Calculated properties

DFT-r2SCAN gives In3GaPa12N24 in Cm, monoclinic a magnetic moment of 0.00 μB per formula unit.
r2SCAN+U+rVV10 predicts that InCr3O6 in R3, rhombohedral has a total magnetic moment per formula unit of 3.0 μB.
DFT-r2SCAN predicts that NaPt6Ge4 in P-6m2, hexagonal has a net magnetic moment of 0.00 μB per formula unit.
DFT-r2SCAN predicts that CdTe2 in Pnnm, orthorhombic has a magnetic moment per formula unit of 0.00 μB.